Computed values

* Al-doped 4H-SiC (10^16.5 cm⁻³) grown at 2175 °C with an anion share of 0.7: r²SCAN log10 of the holes per cm³ 16.35, log10 of the compensating charge per cm³ 13.98, supersaturation -2.65 eV